DFT results

| Crystal | Space group | Case | Theory | Remark | Result | experimental value |
|---|---|---|---|---|---|---|
| rhombohedral MgAl2Se4 | R-3m, no. 166 | interstitial selenium (Se_i) | r2SCAN+rVV10 with HSE06 band edges | further charges may be stable | unpaired electrons (charge 0) 0.00; unpaired electrons (charge -1) 1; unpaired electrons (charge -2) 0.00 | - |
| tetragonal AgCuCdSnSe4 | I-4, no. 82 | cadmium-on-silver antisite (Cd_Ag) | r2SCAN+rVV10 with HSE06 band edges | - | transition level above valence band (+1/0) 0.61 eV; transition level below conduction band (+1/0) 0.01 eV | - |
| cubic PtSbSe(1 1 1) surface | P213, no. 198 | a half-occupied layer of Se termination above Sb | r2SCAN meta-GGA | - | work function 5.13 eV | - |
| orthorhombic TlNpSbO6 | Imma, no. 74 | - | r2SCAN meta-GGA | - | net magnetic moment 0.00 μB/atom | - |
| rhombohedral AgCo3Pd2Se8 | R3m, no. 160 | - | r2SCAN meta-GGA | - | interband ε2 (3 eV) 11; interband ε2 (5 eV) 4.2 | - |
| leiteite zinc metaarsenite | - | at 300 K | r2SCAN+rVV10 | - | lattice thermal conductivity 3.4 W/(m K); isotopically pure lattice thermal conductivity 3.4 W/(m K); lattice thermal conductivity in 100 nm grains 2.5 W/(m K); lattice thermal diffusivity 1.5 mm²/s; isochoric heat capacity 2.26 MJ/(m³ K); heat capacity weighted anharmonic linewidth percent of frequency 2.0 | - |
| tetragonal ordered Ga0.8In0.2As | I-4m2, no. 119 | - | GFN1-xTB (tight binding) | - | volume 24.2 Å³/atom | - |
| CsCaSbCl6 | P312 | - | DFT-LDA | - | formation energy -1.83 eV/atom | - |
| 3R-AgRhO2 | - | - | r2SCAN meta-GGA | - | mean electron effective mass 0.49 m_e | - |
| orthorhombic Ca3Mg3Ni4O12 | Cmmm, no. 65 | - | SevenNet-l3i5 (machine-learned potential) | - | highest zone-centre vibration of the computed cell 619.8 cm⁻¹ | - |
| rhombohedral NaBi2ScO6 | R3, no. 146 | - | r2SCAN meta-GGA | - | hole mass (in the ab plane) 6.7 m_e; hole mass (along c) 0.72 m_e | - |
| MgUB2O7 | Pbcm | - | r2SCAN meta-GGA | - | mean Bader charge (Mg) 1.78 e; mean Bader charge (U) 3.11 e; mean Bader charge (B) 2.42 e; mean Bader charge (O) -1.39 e | - |
| coesite (silicon dioxide) | - | - | r2SCAN+rVV10 | - | computed widest gap near the Fermi level 6.444 eV; computed gap between filled and empty levels 6.444 eV | SiO2 (amorphous, fused silica): band gap = 9.0 eV (298 K) |
| rhombohedral Mg2PtZn3 | R-3m, no. 166 | - | r2SCAN meta-GGA | - | resistivity times mean free path along worst axis 16.9 ×10⁻¹⁶ Ω m² | - |
| monoclinic Cs2Mo7O22 | C2/c, no. 15 | - | HSE06 hybrid DFT | - | computed band gap 4.15 eV | - |
| orthorhombic Sr2ZnZrS5 | Cmc21, no. 36 | - | r2SCAN+SOC | The undoped crystal's own electrons and holes change the coefficient by 10 μV/K or more up to 10¹⁸ per cm³ at 900 K, and the second set's often at heavier doping and lower temperature too. Those values hang on the gap, and on giving electrons and holes the same relaxation time. r2SCAN usually makes a gap too narrow. HSE06 gives these bands a gap of 1.73 eV | undoped Seebeck coefficient (600 K) -386 μV/K; undoped Seebeck coefficient (900 K) -328 μV/K | - |
| trigonal ordered RbAl0.75In0.25BiH | P3m1, no. 156 | - | GGA-PBEsol | - | mean electron effective mass 0.04 m_e | - |
| B1 barium selenide | - | - | r2SCAN+rVV10 | - | electron density of states mass 1.0 m_e; effective density of conduction states at 300 K 2.6e+19 per cm³; distance to the next conduction band 3.38 eV; hole mass 0.78 m_e; hole density of states mass 2.3 m_e; effective density of valence states at 300 K 8.5e+19 per cm³ | - |
| monoclinic TmWO3(PO4) | P21, no. 4 | - | r2SCAN+rVV10 | - | density 6.36 g/cm³; energy above competing phases 160 meV/atom | - |
| rhombohedral Pb3Zn2S2Se3 | R3m, no. 160 | - | PET-OMat-S (machine-learned potential) | - | lowest optical phonon at the zone centre (negative if imaginary) -36.82 cm⁻¹ | - |
| monoclinic ordered Sc3Hf0.5Zr0.5 | Pm, no. 6 | 1 + 1 superlattice | r2SCAN meta-GGA | doubtful: the average over energy may be far from the value at the Fermi level itself, and can even change the other way | density of states within about 0.4 eV of the Fermi level 1.430 states/eV per atom | - |
| orthorhombic MnIrO4 | Pmc21, no. 26 | - | PBEsol+DMFT | - | largest lasting moment of a d shell in the paramagnet 3.060 μB; largest instantaneous moment of a d shell 3.253 μB | - |
| Pd3BiAs | Immm | - | r2SCAN meta-GGA | - | mean Bader basin volume (Pd) 17.7 Å³; mean Bader basin volume (Bi) 25.5 Å³; mean Bader basin volume (As) 14.9 Å³ | - |
| orthorhombic CeNi2Cu2Al | Cmmm, no. 65 | - | r2SCAN meta-GGA | the magnetic order is undecided | net magnetic moment 0.00 μB/atom | - |
| BaYCuTe2Se | Cmcm | - | r2SCAN+rVV10 and r2SCAN | - | strongest infrared line 142 cm-1; strongest infrared line's intensity 364 km/mol; total infrared intensity 1211 km/mol; highest polar longitudinal frequency 214 cm-1 | - |
| NaAl4W3Re4O27 | P21 | (101) surface | r2SCAN meta-GGA | - | work function 5.68 eV | - |
| orthorhombic Cu3TiTa3O11 | C2221, no. 20 | - | r2SCAN meta-GGA | - | net magnetic moment 0.00 μB/atom | - |
| Sn(110) grown on KZnF3(100) | - | - | r2SCAN+rVV10 | - | shortest distance across 2.40 Å; interface dipole -0.477 eV | - |
| cubic ordered Ta0.5Nb0.5Zn2 | F-43m, no. 216 | - | r2SCAN meta-GGA | - | states at the Fermi level 0.38 per eV per atom | - |
| Nb5Mo4Pt | P4/mmm | - | r2SCAN meta-GGA | - | bulk modulus 225 GPa | - |
| orthorhombic Ca2HfO4 | Pbam, no. 55 | interstitial oxygen (O_i) | r2SCAN with HSE06 band edges | further charges may be stable | transition level above valence band (+1/0) 0.96 eV; transition level below conduction band (+1/0) 4.51 eV; transition level above valence band (0/-1) 2.26 eV; transition level below conduction band (0/-1) 3.21 eV; transition level above valence band (-1/-2) 2.29 eV; transition level below conduction band (-1/-2) 3.17 eV | - |
| tetragonal Mg3CuZn2 | P4/mmm, no. 123 | - | PET-MAD-S 1.6 (machine-learned potential) | doubtful: it relaxed to a cell whose proportions differ from the given one's by over 8%; without LO-TO splitting | highest zone-center phonon frequency 281 cm-1 | - |